First-principles data

| Compound | Space group | System | Functional | Remark | Result |
|---|---|---|---|---|---|
| Cr-Ni compound CrNi3 | Pmmm | under biaxial strain of +1.5% in the (001) plane, other dimensions fixed | PBEsol | - | avg. Fermi velocity v_F 2.394 10⁵ m/s; maximum spin magnetic moment on a single atom 0.000 μB; E_strained − E_unstrained 7.884 meV atom⁻¹; average in-plane stress (σ_xx + σ_yy)/2 (tensile > 0) 8.312 GPa; spin polarization P close to the Fermi level 6.24 % |
| Y-Pd-Al compound YPd2Al9 | I41/amd | - | r2SCAN | - | formation enthalpy -0.44 eV/atom |
| Bi2O2Te | I4/mmm | +1.6% biaxial strain in the (110) plane, other dimensions held | r2SCAN | - | lowest zone-centre optic mode frequency (negative when imaginary) -37.37 cm-1 |
| scandium manganese germanide ScMnGe2 | Pbam | - | r2SCAN | - | G-modulus 69.2 GPa; Young's modulus E 163 GPa; Poisson ratio 0.18; theoretical density 6.10 g/cm3; B 81.2 GPa; universal elastic anisotropy index 0.19 |
| AlTe | R3m | - | r²SCAN+D3(BJ) | - | lowest zone-centre optic mode frequency (negative when imaginary) 51.05 cm-1; direction-averaged lattice contribution to the thermal conductivity at 300 K 17.28 W m⁻¹ K⁻¹; lattice thermal conductivity perpendicular to the c axis at 300 K 25.13 W m⁻¹ K⁻¹; average κ_L at 300 K (isotopically pure) 19.62 W m⁻¹ K⁻¹ |
| Cs2CuBr2Cl2 | Cmce | - | r²SCAN+U+rVV10 | - | average volume of cesium atoms by Bader partitioning 37.4 Å³; average volume of copper atoms by Bader partitioning 12.0 Å³; average volume of bromine atoms by Bader partitioning 40.6 Å³; average volume of chlorine atoms by Bader partitioning 27.6 Å³ |
| Al(AsF6)F2 | C2/m | - | diffusion Monte Carlo on cohesion (with LDA's fixed nodes, against r²SCAN) | - | cohesive energy correction ΔE_coh from diffusion quantum Monte Carlo 0.04 eV/atom |
| LaNiRhGaAs | P4/nmm | - | r2SCAN | - | abs(C_Q) for Ga 4.88 MHz; highest-frequency Ga NQR line 2.44 MHz; principal component of the electric field gradient at the arsenic site 3.46 ×10²¹ V/m²; EFG asymmetry parameter η at the As site 0.00; abs(C_Q) for As 26.0 MHz; highest-frequency As NQR line 13.0 MHz |
| calcium bismuth plutonium oxide CaBi2PuO8 | Cmmm | - | r2SCAN | - | net spin moment 0.00 μB per atom |
| Ba-Zn-Ga compound BaZnGa | Imm2 | - | r2SCAN | - | Ga 4p orbital occupancy per atom 3.2; Ga 4p-band center vs. E_F (occupied states) -1.79 eV |
| Hf-Ru-Cu compound Hf2RuCu | Fm-3m | -1.6% [110] uniaxial strain | PET-OMAD-S (machine-learned potential) | - | lowest zone-centre optic mode frequency (negative when imaginary) 93.82 cm-1 |
| Sr-Zn-Ga compound Sr2Zn6Ga3 | P-62m | (10-10)-oriented surface, 20.0 Å thick film | r2SCAN | - | average nearest-neighbor distance ⟨d_NN⟩ 2.665 Å; film thickness measured between the outermost atomic centers 18.44 Å; min. internuclear distance 2.506 Å |
| HgS2O6F2 | P-3 | - | r²SCAN+rVV10 | - | Hg 5d orbital occupancy per atom 9.9; VBM-referenced center of mass of the occupied Hg 5d partial DOS -4.24 eV; S 3p orbital occupancy per atom 1.3; VBM-referenced center of mass of the occupied S 3p partial DOS -6.38 eV; O 2p orbital occupancy per atom 4.9; VBM-referenced center of mass of the occupied O 2p partial DOS -3.11 eV |
| potassium copper zirconium sulfide KCuZrS3 | Cmcm | p-type carriers | r²SCAN with spin–orbit coupling | The undoped crystal's own electrons and holes change the coefficient by 10 μV/K or more up to 10¹⁹ per cm³ at 900 K, and the second set's often at heavier doping and lower temperature too. Those values hang on the gap, and on giving electrons and holes the same relaxation time. r2SCAN usually makes a gap too narrow. HSE06 gives these bands a gap of 1.49 eV | maximum power factor per unit relaxation time (PF/τ) at 300 K 8.2 ×10¹⁰ W/(m K² s); maximum power factor per unit relaxation time (PF/τ) at 600 K 15 ×10¹⁰ W/(m K² s); maximum power factor per unit relaxation time (PF/τ) at 900 K 23 ×10¹⁰ W/(m K² s) |
| Hf-Ni-Zn compound HfNi2Zn | Fm-3m | - | r2SCAN | - | formation enthalpy -0.42 eV/atom |
| cobalt platinum nickel germanide CoPtNi2Ge2 | P4mm | - | PBEsol | - | formation enthalpy -0.29 eV/atom |
| BaCa2MgSi2O8 | P-3 | substitutional aluminum on the magnesium site (Al(Mg)), growth conditions giving the lowest defect formation energy | r²SCAN with HSE06 band edges | - | E_form at the VBM (q = +1) -3.49 eV |
| silver bismuth selenide Ag7BiSe6 | R3 | - | r2SCAN | elastically unstable | C15 0.8 GPa |
| Cs2Sn(NH2)6 | P-3 | - | r²SCAN+rVV10 | - | bulk elastic modulus 18 GPa |
| calcium chromium nitride Ca2CrN3 | P-1 | neutral vacancy on the chromium sublattice (V(Cr)), μ_Cr at the Cr-rich limit | r2SCAN | - | total magnetic moment change ΔM 0.0 μB |
| La2Hf2O7(110)/ScNiSb(110) heterointerface | - | - | r²SCAN+rVV10 with HSE06 band edges | - | valence-band offset (La2Hf2O7 minus ScNiSb) -3.90 eV; conduction-band offset (La2Hf2O7 minus ScNiSb) 1.64 eV |
| Au-Zn-Ga compound Au7Zn3Ga | C2/m | - | r2SCAN | - | unscreened Drude plasma energy 6.49 eV; smallest principal value of unscreened ħω_p 5.94 eV; LSPR quality factor −ε′/ε″ (λ = 633 nm) 1.3; solar absorptance of an opaque sample 22 %; T_lum (film thickness 10 nm) 25 %; hyperbolic window width 0.00 eV |
| GdFe0.25Ni0.75O3 | Pnma | random solid solution | r²SCAN+U | - | mean atomic volume 11.1 Å³/atom |
| ZnNiGaO4 | C2/c | at 600 K | r²SCAN+U | - | a-axis phonon thermal conductivity κ_ph 11 W m⁻¹ K⁻¹; lattice thermal conductivity κ_l in the b direction 10 W m⁻¹ K⁻¹; c-axis lattice thermal conductivity 11 W m⁻¹ K⁻¹ |
| barium iron telluride Ba2FeTe3 | Pnma | - | r²SCAN+rVV10 | - | mean atomic volume 35.4 Å³/atom |
| TiAg | R-3m | - | r2SCAN | - | calculated E_g 0.00 eV |
| ZrIrSi | Pnma | - | PBEsol with spin–orbit coupling | - | resistivity ρ at 300 K 91.0 micro-ohm cm |
| quartz-type boron arsenate | P3121 | (10-12)-oriented surface, terminated by O over O and BAsO4 | r2SCAN | - | surface energy per unit area 0.92 J/m2 |
| Mn-Co-Ga compound MnCo3Ga4 | P4/mmm | +3% [001] uniaxial strain | HSE06 | - | density of electronic states g(E) within roughly 0.2 eV on either side of the Fermi level 0.296 states/eV per atom; spin polarization P close to the Fermi level -27.21 %; maximum spin magnetic moment on a single atom 4.267 μB; E_strained − E_unstrained 0.083 meV atom⁻¹; uniaxial tensile stress (negative in compression) 0.434 GPa |
| Sn4SSeTe2 | R-3m | external pressure of 1.5 GPa | r2SCAN | - | lowest zone-centre optic mode frequency (negative when imaginary) -48.31 cm-1 |
| Sr2BiNiO6 | I4/m | at 300 K | r²SCAN+U | - | κ_L ∥ a (within one 100 nm grain) 1.8 W m⁻¹ K⁻¹; intragranular κ_lat along the b axis (grain size 100 nm) 1.8 W m⁻¹ K⁻¹; phonon thermal conductivity in the c direction inside one 100 nm grain 2.2 W m⁻¹ K⁻¹ |
| BaCuInF7 | C2/c | at 300 K | r2SCAN | - | percentage ratio of third-order to harmonic forces under classical thermal sampling 22; four-phonon percentage of the total scattering rate of heat-carrying phonons 17; coherence contribution to lattice thermal conductivity in percent 26 |